SrSiP in #146 | AM05 | cell volume V (hexagonal axes, 36 atoms) 823.0 Å³ | volume per atom 22.86 Å³
TiMnAl in Imma | r2SCAN meta-GGA | volume of the unit cell (12 atoms) 184.3 Å³
AgPoF6 in Fm-3m | r2SCAN meta-GGA | cell volume (Z = 4) 653.4 Å³ | volume per atom 20.42 Å³
Er2O2Se in P-3m1 | HSE06 hybrid DFT | cell volume V (Z = 1) 83.20 Å³
Sc$_3$InBi$_2$O$_4$ (scandium indium bismuth oxide) in #38 | HSE06 hybrid DFT | cell volume V 356.0 Å³ | number of atoms in the cell 20
diamond-cubic germanium | DFT (PBE) | unit-cell volume (8 atoms) 191.8 Å³
Cd15Zn16HfSiTe31 in Cm | r2SCAN meta-GGA | unit cell volume 4065 Å³ | number of formula units Z 2
Li2SrSe2 in P-3m1 | r2SCAN meta-GGA | unit-cell volume (Z = 1) 116.0 Å³
Cu4Cd2SiGeS8 in Pm | r2SCAN+D3(BJ)-ATM | cell volume V 307.4 Å³ | number of atoms in the cell 16
Ge$_2$SSe in #14 | r2SCAN+rVV10 | volume of the conventional unit cell 357.6 Å³ | number of formula units Z 4
SnSi$_5$Ge$_6$ in #6 | PET-OMat-S (machine-learned potential) | volume of the unit cell (12 atoms) 277.3 Å³
GaAl$_2$Sb$_3$ (gallium aluminum antimonide) in #156 | r2SCAN meta-GGA | conventional cell volume (Z = 2) 351.9 Å³ | volume per atom 29.32 Å³
LaRhAl$_2$ intermetallic in #63 | DFT (PBEsol) | cell volume V (16 atoms) 317.5 Å³
lithium metaborate in #122 | PBE+D3(BJ) | volume of the conventional unit cell (16 atoms) 114.9 Å³ | volume per atom 7.184 Å³
MgZnO2 in R-3m | PET-MAD-S 1.6 (machine-learned potential) | unit-cell volume (hexagonal axes) 114.4 Å³ | number of formula units Z 3 | volume per atom 9.534 Å³
HfPd intermetallic in #51 | HSE06 hybrid DFT | unit cell volume 73.53 Å³ | number of atoms in the cell 4